Calculated properties

According to r2SCAN with HSE06 band edges, a Cl-on-O substitution in CaO2 [C2/c, No. 15] has a donor level (0/+) above E_v of 1.27 eV, a donor level (0/+) below E_c of 3.90 eV, an acceptor level (-/0) above E_v of 1.82 eV and an acceptor level (-/0) below E_c of 3.35 eV.